First-principles data

According to r2SCAN meta-GGA, Mn2 Si2 Y1 (space group #139) has a S_vib(50 K) of 5.0 J/(mol K), a S_vib(100 K) of 27.0 J/(mol K), a S_vib(200 K) of 79.0 J/(mol K), a S_vib(298 K) of 120.0 J/(mol K), a S_vib(600 K) of 201.5 J/(mol K) and a S_vib(1000 K) of 264.0 J/(mol K). According to r2SCAN meta-GGA, C2 Cu1 Hf4 In1 (space group #187) has a distance to the convex hull of 105 meV atom⁻¹, an atomization energy per atom of 6.51 eV per atom, an electronic density of states at the Fermi level N(E_F) of 0.57 per eV per atom, an unrenormalised electronic heat capacity coefficient of 10.72 mJ/(mol K²), a theoretical density of 11.56 g/cm³ and a DFT+SOC formation energy of -0.645 eV per atom. At the r2SCAN meta-GGA level, La3 O7 Pt1 (space group #63) shows a distance to the convex hull of 27 meV atom⁻¹, an atomization energy per atom of 6.15 eV per atom, an electronic density of states at the Fermi level N(E_F) of 0.40 per eV per atom, an unrenormalised electronic heat capacity coefficient of 10.3 mJ/(mol K²), a theoretical density of 7.52 g/cm³ and a DFT+SOC formation energy of -2.768 eV per atom. At the r2SCAN meta-GGA level, In2 La6 Zn1 (space group #189) shows a distance to the convex hull of 42 meV atom⁻¹, an atomization energy per atom of 3.69 eV per atom, an electronic density of states at the Fermi level N(E_F) of 0.91 per eV per atom, an unrenormalised electronic heat capacity coefficient of 19.26 mJ/(mol K²) and a theoretical density of 6.40 g/cm³. According to r2SCAN+rVV10, In1 Se3 Y4 (space group #65) has a distance to the convex hull of 31 meV atom⁻¹, an atomization energy per atom of 5.19 eV per atom, an electronic density of states at the Fermi level N(E_F) of 0.39 per eV per atom, an unrenormalised electronic heat capacity coefficient of 7.44 mJ/(mol K²) and a theoretical density of 5.82 g/cm³. At the r2SCAN+rVV10 level, a-Ga0.2As0.44Se0.36 (remark: a learned potential made the glass) shows a phonon entropy at 300 K of 4.62 k_B per atom and a vibrational zero-point energy of 28.3 meV atom⁻¹. According to PET-MAD, harmonic, at constant volume, on a structure that the potential relaxed and DFT didn't, C3 P1 Y5 (space group #55) has a harmonic phonon heat capacity at 298 K calculated with a machine-learned potential of 198.0 J/(mol K). According to PBEsol+DMFT, the O3 Ru1(11-20) surface (space group #182) (thickness t = 9.4 Å) has an electronic specific-heat coefficient γ of 5.064 mJ/(mol K²). At the PBEsol+DMFT level, Co3 Cu1 Ti2 (space group #156) (under 4.5 GPa) shows an electronic specific-heat coefficient γ of 43.770 mJ/(mol K²). According to r2SCAN meta-GGA, Co1 Ir1 Mg1 Zr1 (space group #216) has a distance to the convex hull of 21 meV atom⁻¹, an atomization energy per atom of 5.32 eV per atom, an electronic density of states at the Fermi level N(E_F) of 0.39 per eV per atom, an unrenormalised electronic heat capacity coefficient of 3.72 mJ/(mol K²), a theoretical density of 9.65 g/cm³ and a DFT+SOC formation energy of -0.500 eV per atom. At the r2SCAN meta-GGA level, Chevrel-phase Mo3Te4 shows a C_V at 50 K of 62.3 J/(mol K), a C_V at 100 K of 120.4 J/(mol K), a C_V at 200 K of 156.8 J/(mol K), a C_V at 298 K of 166.6 J/(mol K), a C_V at 600 K of 172.2 J/(mol K) and a C_V at 1000 K of 173.6 J/(mol K). When SrF2 (Fm-3m) is measured, the standard entropy is 82.13 J/(mol K) (298 K). According to r2SCAN meta-GGA, cubic SrF2 (space group Fm-3m) (started as Pnma) (remark: doubtful: a label or description may not fit the structure that was computed) has a S(298.15 K) of 80.31 J/(mol K).